Calculated properties

Br6 Ge1 Rb4 [R-3c, no. 167]
functional: r2SCAN+rVV10
hull distance: 0.0 meV per atom
cohesive energy: 3.11 eV atom⁻¹
D_calc: 3.78 g/cm^3

strontium scandate [Fd-3m, no. 227]
functional: r²SCAN
hull distance: 63 meV per atom
cohesive energy: 6.62 eV atom⁻¹
D_calc: 4.05 g/cm^3
lab value: SrSc2O4 (Pnma): density = 4.59 g/cm³

zinc cadmium thiocyanate [I-4, no. 82]
functional: r²SCAN
hull distance: 271 meV per atom
cohesive energy: 4.56 eV atom⁻¹
D_calc: 2.42 g/cm^3

Rb3CaNp2S6 [C2/m]
functional: r2SCAN+rVV10
hull distance: 0.0 meV per atom
cohesive energy: 4.69 eV atom⁻¹
D_calc: 4.76 g/cm^3
ΔEf with SOC: -1.919 eV atom⁻¹

Cd1 Cu1 K1 S2 [P2/c, no. 13]
functional: r2SCAN+rVV10
hull distance: 16 meV per atom
cohesive energy: 3.35 eV atom⁻¹
D_calc: 3.84 g/cm^3

K2 O4 Pb1 Sn1 [Pmn21, no. 31]
functional: r²SCAN
hull distance: 70 meV per atom
cohesive energy: 3.98 eV atom⁻¹
D_calc: 4.84 g/cm^3
ΔEf with SOC: -1.560 eV atom⁻¹

In2 K3 O6 Sc1 [C2/m, no. 12]
functional: r²SCAN
hull distance: 21 meV per atom
cohesive energy: 4.57 eV atom⁻¹
D_calc: 4.74 g/cm^3

Br3 Fr4 I1 [Cmmm, no. 65]
functional: r2SCAN+rVV10
hull distance: 61 meV per atom
D_calc: 4.98 g/cm^3
ΔEf with SOC: -1.866 eV atom⁻¹

F6 In1 Tl3 [Fm-3m, no. 225]
functional: r²SCAN
hull distance: 54 meV per atom
cohesive energy: 3.64 eV atom⁻¹
D_calc: 6.95 g/cm^3
ΔEf with SOC: -2.184 eV atom⁻¹

Ba3 Mn1 S6 U1 [R-3c, no. 167]
functional: r2SCAN+rVV10
hull distance: 0.0 meV per atom
cohesive energy: 5.25 eV atom⁻¹
D_calc: 5.23 g/cm^3
ΔEf with SOC: -2.107 eV atom⁻¹

Mo1 O5 Si1 Sr1 [C2/c, no. 15]
functional: r2SCAN+U
hull distance: 2 meV per atom
D_calc: 4.72 g/cm^3

Sc2 Te4 V1 [Cm, no. 8]
functional: r2SCAN+rVV10
hull distance: 11 meV per atom
cohesive energy: 4.54 eV atom⁻¹
D_calc: 5.63 g/cm^3
ΔEf with SOC: -1.191 eV atom⁻¹